Calculated properties

Calculations on Li incorporated on the Be sublattice (Li_Be) in tetragonal As4 Be1 Sn2 Zn1 [I-4] (optimal growth conditions for forming the defect) with r²SCAN with HSE06 band edges yield a charge-state 0 formation energy (EF at the VB maximum) of 0.88 eV and a charge-state -1 formation energy (EF at the VB maximum) of 0.91 eV.
Calculations on Mg2Cu3Si [P63/mmc] with r²SCAN yield a V/N of 14.0 Å^3/atom.
Calculations on rhombohedral Bi1 Cu1 Se1 Te1 [R-3m] with r²SCAN+D3(BJ) yield a CBM effective mass of 0.12 m_e.
Calculations on monoclinic Mo1 Nb1 Si4 [C2/m] with r²SCAN yield a computed VBM–CBM gap of 0.00 eV.
Calculations on orthorhombic Al1 Ga1 P1 Sb1 [I2_12_12_1] with r²SCAN yield a CBM effective mass of 0.17 m_e.
Calculations on K2Cu5(OH)4Cl8·2H2O [Pc] with r²SCAN+U yield a TMF of 37 K and a Weiss temperature of -49 K.
Calculations on Cl on S's site in zinc-blende ZnS [F-43m] (in the growth that favours it most) with r²SCAN with HSE06 band edges yield a charge-state +1 formation energy (EF at the VB maximum) of -1.41 eV and a charge-state 0 formation energy (EF at the VB maximum) of 1.92 eV.
Calculations on cubic Ir2 O7 Sc2 [Fd-3m] with HSE yield a largest unsigned sphere-projected magnetic moment among iridium sites of 0.53 μB.
With r²SCAN+rVV10, we obtain for Ba2TiSe5 [P21/c] an EFG tensor eigenvalue Vzz for Ti of 3.38 ×10²¹ V/m², an asymmetry parameter η of the Ti EFG tensor of 0.60, a magnitude of e²qQ/h at the Ti site of 20.2 MHz and a highest ν_NQR(Ti) of 4.17 MHz.
With HSE, we obtain for rhombohedral Al1 In1 Mn1 S4 [R3m] a computed minimum vertical gap between the valence and conduction bands of 1.92 eV and a computed band gap in the presence of spin-orbit coupling of 1.79 eV.
Calculations on RbInS2 [C2/c] with BLYP yield a computed minimum vertical gap between the valence and conduction bands of 1.81 eV.
With rVV10, we obtain for trigonal Pt2 Se4 Te2 Ti1 [P-3m1] a computed VBM–CBM gap of 0.00 eV.
With r²SCAN, we obtain for hexagonal Ir3 Ni1 [P-6m2] a small-sphere absorption in water over the 400–700 nm range of 8.6 μm²/μm³ and a small-sphere absorption in water over the 700–1350 nm range of 2.5 μm²/μm³.
Calculations on orthorhombic Ga4 La1 Ru1 [Cmcm] with r²SCAN yield a real part ε1 of the complex permittivity for 633 nm light of -1.7 and an absorptive part ε2 of the complex permittivity for 633 nm light of 23.
Calculations on the orthorhombic Fe1 Pd5 (010) surface [Cmmm] (terminated by 2 Pd, with FePd beneath) with r²SCAN yield a sphere-integrated magnetic moment of the topmost palladium atoms of 0.33 μB and a sphere-integrated magnetic moment of the topmost iron atoms of 3.59 μB.
Calculations on tetragonal Cr1 Cu1 Ga2 Rh4 [P4/mmm] with r²SCAN yield a maximum sphere-projected spin moment of 2.63 μB.